Calculated properties

We ran vdW-DF-cx on B2 LuIr (Pm3̄m) and found that its spin moment of iridium is 0.00 Bohr magnetons.